Formula & Symmetry & Theory & Maximum phonon frequency (dispersion-corrected r2SCAN) [cm-1] & Vibrational contribution to the entropy at 298 K (r²SCAN with dispersion) [J/(mol K)] & Most negative phonon frequency with r2SCAN+rVV10 (imaginary shown as negative, 0 if no mode is imaginary) [cm-1] & experimental value \\
\hline
orthorhombic P4S3 & Pnma, #62 & r2SCAN+rVV10, harmonic & 488 & 195.3 & 0 & P4S3 (A): standard entropy = 48.6 cal/(mol K) (298 K) \\